Calculated properties

LDA gives CuAlSe2 (copper aluminium diselenide) in P4_2/m a volume of the unit cell (Z = 2) of 186.7 Å³.

r2SCAN predicts that In2Sr4O7 in P2_1/c has a volume of the unit cell of 1263 Å³, a number of atoms in the cell of 78 and a volume per atom of 16.19 Å³.

r2SCAN predicts that ordered Hf0.5Zr0.5Fe2 in F-43m has a volume of the unit cell of 352.6 Å³, a number of atoms in the cell of 24 and a volume per atom of 14.69 Å³.

r2SCAN gives Y5Os2O12 in C2/m a volume of the unit cell (Z = 2) of 497.4 Å³.